Simulation summary

| Compound | Space group | Case | Functional | Remark | Result |
|---|---|---|---|---|---|
| MoSi2-type Al2Os | - | p-type carriers | r2SCAN with spin–orbit coupling | The undoped crystal's own electrons and holes change the coefficient by 10 μV/K or more up to 10¹⁸ per cm³ at 600 K and up to 10¹⁹ at 900 K, and the second set's often at heavier doping and lower temperature too. Those values hang on the gap, and on giving electrons and holes the same relaxation time. HSE06 gives these bands a gap of 1.05 eV | highest power factor over relaxation time (300 K) 16 ×10¹⁰ W/(m K² s); highest power factor over relaxation time (600 K) 52 ×10¹⁰ W/(m K² s); highest power factor over relaxation time (900 K) 96 ×10¹⁰ W/(m K² s) |
| CuKS | Pnma | p-type carriers | r2SCAN with spin–orbit coupling | - | highest power factor over relaxation time (300 K) 34 ×10¹⁰ W/(m K² s); highest power factor over relaxation time (600 K) 44 ×10¹⁰ W/(m K² s); highest power factor over relaxation time (900 K) 50 ×10¹⁰ W/(m K² s) |
| BiTa2O6F | Imma | electrons | HSE06 with spin–orbit coupling | - | highest power factor over relaxation time (300 K) 5.9 ×10¹⁰ W/(m K² s); highest power factor over relaxation time (600 K) 15 ×10¹⁰ W/(m K² s); highest power factor over relaxation time (900 K) 25 ×10¹⁰ W/(m K² s) |
| HgAg2SI2 | Cmc21 | p-type carriers | HSE06 with spin–orbit coupling | - | highest power factor over relaxation time (300 K) 6.2 ×10¹⁰ W/(m K² s); highest power factor over relaxation time (600 K) 17 ×10¹⁰ W/(m K² s); highest power factor over relaxation time (900 K) 24 ×10¹⁰ W/(m K² s) |
| double perovskite InCa2SbO6 | - | negative charge carriers (e⁻) | HSE06 with spin–orbit coupling | - | highest power factor over relaxation time (300 K) 2.6 ×10¹⁰ W/(m K² s); highest power factor over relaxation time (600 K) 7.3 ×10¹⁰ W/(m K² s); highest power factor over relaxation time (900 K) 13 ×10¹⁰ W/(m K² s) |
| Y2CaF8 | Fmm2 | negative charge carriers (e⁻) | HSE06 with spin–orbit coupling | - | highest power factor over relaxation time (300 K) 3.3 ×10¹⁰ W/(m K² s); highest power factor over relaxation time (600 K) 9.0 ×10¹⁰ W/(m K² s); highest power factor over relaxation time (900 K) 16 ×10¹⁰ W/(m K² s) |
| ZnK2Ge2O6 | C2221 | negative charge carriers (e⁻) | r2SCAN with spin–orbit coupling | - | highest power factor over relaxation time (300 K) 2.7 ×10¹⁰ W/(m K² s); highest power factor over relaxation time (600 K) 7.4 ×10¹⁰ W/(m K² s); highest power factor over relaxation time (900 K) 14 ×10¹⁰ W/(m K² s) |
| MgPSe2S | C2/m | p-type carriers | HSE06 with spin–orbit coupling | - | highest power factor over relaxation time (300 K) 11 ×10¹⁰ W/(m K² s); highest power factor over relaxation time (600 K) 21 ×10¹⁰ W/(m K² s); highest power factor over relaxation time (900 K) 27 ×10¹⁰ W/(m K² s) |
| Ge4Te3Se | R3m | electrons | HSE06 with spin–orbit coupling | - | highest power factor over relaxation time (with a coefficient of at least 100 microvolt per K, 300 K) 4.0 ×10¹⁰ W/(m K² s); highest power factor over relaxation time (with a coefficient of at least 100 microvolt per K, 600 K) 9.7 ×10¹⁰ W/(m K² s) |
| Co2TaScSb2 | Pmn21 | p-type carriers | HSE06 with spin–orbit coupling | - | highest power factor over relaxation time (with a coefficient of at least 100 microvolt per K, 300 K) 6.2 ×10¹⁰ W/(m K² s) |
| In5AgTe8 | P-42m | p-type carriers | r2SCAN with spin–orbit coupling | The undoped crystal's own electrons and holes change the coefficient by 10 μV/K or more up to 10¹⁸ per cm³ at 600 K and up to 10¹⁹ at 900 K, and the second set's often at heavier doping and lower temperature too. Those values, of which some even have their sign reversed, hang on the gap, and on giving electrons and holes the same relaxation time. r2SCAN usually makes a gap too narrow. HSE06 gives these bands a gap of 0.90 eV | highest power factor over relaxation time (300 K) 20 ×10¹⁰ W/(m K² s); highest power factor over relaxation time (600 K) 33 ×10¹⁰ W/(m K² s); highest power factor over relaxation time (900 K) 39 ×10¹⁰ W/(m K² s) |
| AlLa3S6 | Cmc21 | negative charge carriers (e⁻) | r2SCAN with spin–orbit coupling | - | highest power factor over relaxation time (300 K) 6.6 ×10¹⁰ W/(m K² s); highest power factor over relaxation time (600 K) 13 ×10¹⁰ W/(m K² s); highest power factor over relaxation time (900 K) 15 ×10¹⁰ W/(m K² s) |
| V3AgO8 | P21/m | p-type carriers | r2SCAN with spin–orbit coupling | The undoped crystal's own electrons and holes change the coefficient by 10 μV/K or more up to 10¹⁸ per cm³ at 600 K and up to 10²⁰ at 900 K, and the second set's often at heavier doping and lower temperature too. Those values, of which some even have their sign reversed, hang on the gap, and on giving electrons and holes the same relaxation time. r2SCAN usually makes a gap too narrow. HSE06 gives these bands a gap of 2.04 eV; The holes are so heavy that they may hop rather than move in bands, which the calculation assumes | highest power factor over relaxation time (300 K) 8.8 ×10¹⁰ W/(m K² s); highest power factor over relaxation time (600 K) 8.0 ×10¹⁰ W/(m K² s); highest power factor over relaxation time (900 K) 7.0 ×10¹⁰ W/(m K² s) |
| KLi6TaO6 | R-3m | holes | HSE06 with spin–orbit coupling | - | highest power factor over relaxation time (300 K) 7.3 ×10¹⁰ W/(m K² s); highest power factor over relaxation time (600 K) 27 ×10¹⁰ W/(m K² s); highest power factor over relaxation time (900 K) 41 ×10¹⁰ W/(m K² s) |